- orthorhombic Pd₆In₃HfGa₂ in Cmmm: SevenNet-0 (machine-learned potential) unit cell volume 411.5 Å³, number of formula units Z 2
- trigonal MgHg₂Zn₃Te₆ in P3m1: r2SCAN volume of the conventional unit cell 380.4 Å³, number of formula units Z 1, volume per atom 31.70 Å³